Simulation summary

MACE-MPA-0 (machine-learned potential) gives SrMg2Zr2O7 in Imm2 a unit cell volume of 321.5 Å³, a number of formula units Z of 2 and a volume per atom of 13.40 Å³. BEEF-vdW predicts that monoclinic TiV$_{5}$ in P2/m has a cell volume V (Z = 1) of 84.36 Å³. PET-OMAD-S (machine-learned potential) gives tetragonal Sn$_{3}$CSi$_{12}$ in I-4m2 a unit cell volume (32 atoms) of 665.4 Å³. rSCAN predicts that rhombohedral V$_{2}$WB$_{6}$ in R-3m has a unit cell volume (hexagonal axes, 27 atoms) of 218.9 Å³ and a volume per atom of 8.107 Å³. optB88-vdW predicts that triclinic AuBiS in P1 has a volume of the unit cell (6 atoms) of 167.3 Å³. r²SCAN predicts that CsBaSb in P4/nmm has a cell volume V (6 atoms) of 320.1 Å³. PBEsol gives trigonal Y$_{4}$CuAg$_{3}$Se$_{8}$ in P3m1 a unit cell volume (16 atoms) of 391.3 Å³ and a volume per atom of 24.46 Å³. r²SCAN gives orthorhombic Sc$_{3}$RuOs$_{2}$P$_{3}$ in Amm2 a unit cell volume (Z = 2) of 268.7 Å³. r2SCAN+U+rVV10 gives monoclinic FeScSb$_{2}$O$_{6}$ in P2$_{1}$/c a cell volume V (40 atoms) of 543.6 Å³. r²SCAN gives orthorhombic VCrW in Fmm2 a cell volume V of 161.3 Å³ and a number of atoms in the cell of 12. r²SCAN gives trigonal Nb$_{2}$Co$_{4}$Al$_{3}$ in P-3m1 a volume of the conventional unit cell (9 atoms) of 120.9 Å³ and a volume per atom of 13.43 Å³. PET-MAD-S 1.6 (machine-learned potential) gives monoclinic BeZnGe$_{2}$As$_{2}$P$_{2}$ in C2 a unit cell volume (Z = 2) of 319.4 Å³ and a volume per atom of 19.96 Å³. r²SCAN gives rhombohedral CsSbF$_{6}$ (cesium hexafluoroantimonate) in R-3 a unit cell volume (hexagonal axes, Z = 3) of 434.4 Å³. r²SCAN predicts that trigonal Rb$_{3}$As$_{5}$O$_{9}$ in P31m has a volume of the unit cell (17 atoms) of 354.2 Å³. MACE-MPA-0 (machine-learned potential) predicts that PtAg in P-6m2 has a cell volume of 32.93 Å³ and a number of formula units Z of 1. r²SCAN gives triclinic Hf$_{4}$CN$_{2}$ in P1 a unit cell volume of 94.82 Å³ and a number of formula units Z of 1.